Computed values

Cm6ReO12 (R-3) | r2SCAN | M_tot: 0.00 μB per formula unit